Calculated properties

CsCl-type rhodium aluminide, dilute Si dopant by r²SCAN (remark: it replaces Al; with a chemical potential of -2.33 eV for the replaced atom) => heat of solution from its element -1.21 eV